DFT results

At the PET-OMat-S+D3(BJ) (machine-learned potential) level, SrPbAsI (space group Pmm2) shows a unit cell volume (Z = 1) of 182.1 Å³.
At the DFT (PBEsol) level, the zinc oxide ZnO shows a unit cell volume (Z = 2) of 47.16 Å³ and a volume per atom of 11.79 Å³.
According to DFT (PBE), the vanadium iron silicide V₆Fe₁₆Si₇ (space group Fm3̄m, No. 225) has a unit-cell volume of 1354 Å³ and a number of formula units Z of 4.
According to DFT (r2SCAN), the cesium osmium oxide Cs₂OsO₄ (space group I4̄2m, No. 121) has a unit cell volume of 401.3 Å³ and a number of formula units Z of 2.